compound & symmetry & method & conventional cell volume [Å³] & number of atoms in the cell & volume per atom [Å³] \\
\hline
W$_{4}$Al$_{4}$BiSb$_{3}$ & Imm2, #44 & PET-OMat-S (machine-learned potential) & 426.7 & 24 & 17.78 \\